FeRu5Ga6 (#71) by r2SCAN → net magnetic moment μ 0.00 μB per atom
MnNpCl5 (#15) by r²SCAN+U → main component Vzz of the EFG tensor at Mn -1.05 ×10²¹ V/m², EFG asymmetry (Mn) 0.27, abs(CQ) for Mn 8.34 MHz, highest pure quadrupole resonance frequency of manganese 2.47 MHz
Mg6ZrO8 (#225), point defect Co_Zr by HSE06 (remark: The perfect crystal gains by a distortion that a defect or a carrier set off in another calculation, so it is probably unstable at 0 K, and these numbers are for the undistorted form) → (+/0) donor level above the valence band 0.34 eV, (+/0) donor level below the conduction band 5.88 eV, (0/-) acceptor level above the valence band 2.02 eV, (0/-) acceptor level below the conduction band 4.19 eV, (-/2-) double acceptor level above the valence band 4.44 eV, (-/2-) double acceptor level below the conduction band 1.77 eV
BaSrIrGa (#160) by r²SCAN+rVV10 → enthalpy of formation -0.45 eV per atom
InGe2TaO8 (#119) by r2SCAN → mean In Bader volume 10.5 Å³, mean Ge Bader volume 7.9 Å³, mean Ta Bader volume 8.8 Å³, mean O Bader volume 12.7 Å³
In4O4I3Br (Cm) by HSE06+D3(BJ) → frequency of the lowest Γ-point optical mode (negative values denote imaginary frequencies) -54.16 cm-1
beta-Mn3Al9Si by r2SCAN → rate of change of the top mode's frequency with pressure 5.6 cm-1/GPa, mode Grüneisen parameter of the highest-frequency phonon 1.56, lowest mode Grüneisen parameter γi, excluding modes below 50 cm-1 0.91, B 116 GPa
YbAuSn (#44) by r2SCAN → enthalpy of formation -0.82 eV per atom
Tl2UPuO6 (Fm-3m) by r2SCAN → electron DOS effective mass 22 m_e, effective density of states at the conduction band edge at 300 K 2.6e+21 per cm³, CB1–CB2 separation within the CBM spin channel 0.02 eV, absolute energy difference between the majority- and minority-spin conduction band edges 0.00 eV, mh* 3.3 m_e, hole density-of-states effective mass 4.0 m_e
Co8N (Fm-3m), (111) surface, 8.2 Å film by r2SCAN (remark: doubtful: it includes the strain energy of another functional's geometry) → surface energy σ 2.32 J/m2
Sr5Si2N6 (#15) by r2SCAN → bulk modulus K 90 GPa
PdPtAuIn (#47) by r2SCAN → Im ε_inter at ħω = 3 eV 11, Im ε_inter at ħω = 5 eV 6.4
beta-zinc orthoarsenite by r2SCAN → me* 1.70 m_e
La4Ge2AsCl (I4/mmm) by r²SCAN+rVV10 → distance between the nearest lanthanum and arsenic atoms 3.00 Å, distance between the nearest lanthanum and chlorine atoms 3.07 Å, distance between the nearest lanthanum and germanium atoms 3.07 Å
Co2Al2Cu (#160) by r2SCAN (remark: doubtful) → mean atomic volume 12.3 Å^3/atom
AgBi2S3Cl (P21/m) by r²SCAN + spin-orbit coupling (remark: The undoped crystal's own electrons and holes change the coefficient by 10 μV/K or more up to 10¹⁸ per cm³ at 600 K and up to 10¹⁹ at 900 K, and the second set's often at heavier doping and lower temperature too. Those values hang on the gap, and on giving electrons and holes the same relaxation time. r2SCAN usually makes a gap too narrow. HSE06 gives these bands a gap of 1.16 eV) → intrinsic Seebeck coefficient along the direction of highest electrical conductivity at 600 K -252 μV/K, intrinsic Seebeck coefficient along the direction of highest electrical conductivity at 900 K -133 μV/K, undoped Seebeck coefficient along the second-best conducting direction at 600 K 280 μV/K, undoped Seebeck coefficient along the second-best conducting direction at 900 K 276 μV/K, S (undoped, third-best conducting axis, 600 K) 310 μV/K, S (undoped, third-best conducting axis, 900 K) 340 μV/K
E-type Ho2Si2O7 (#62), calculated at 300 K by r2SCAN → median mean free path of heat-carrying phonons 72 nm, κ-weighted median phonon speed 2.9 km s⁻¹, median τ of heat-carrying phonons 20 ps
Y6As3TeS2 (#12) by r2SCAN → density of states at the Fermi energy 0.33 per eV per atom
TiVFe4 (#216) by r2SCAN → plasma frequency ωp 3.45 eV, RMS Fermi velocity 2.16 ×10⁵ m/s, ρλ 11.6 ×10⁻¹⁶ Ω m², transport spin polarisation 54 %
Ag2HfS2Se (C2/m), +2% uniaxial strain along [010] by HSE06 → computed direct band gap 2.099 eV, E_strained − E_unstrained 2.133 meV/atom, applied uniaxial stress (σ > 0 for tension) 1.256 GPa
non-crystalline Zr0.1818Al0.1818O0.6364, point defect Co_i, site-averaged by HSE06 (remark: this method missed its lab check; a learned potential made the glass) → vertical level position in the gap measured from EV, charge change +1 to +2 1.88 eV, vertical (Franck–Condon) +1 → +2 transition level below the CBM 3.40 eV, vertical level position in the gap measured from EV, charge change 0 to +1 3.07 eV, vertical (Franck–Condon) 0 → +1 transition level below the CBM 2.30 eV
TlScO2 (#166) by r2SCAN → G-modulus 49 GPa, modulus of elasticity 128 GPa
Cd(OH)Br (P63mc) by r²SCAN+rVV10 → convex hull distance ΔE_hull 17 meV/atom, atomisation energy per atom 3.16 eV per atom, crystal density 5.43 g/cc
cohenite (iron carbide) by r2SCAN → density of states at the Fermi energy 0.59 per eV per atom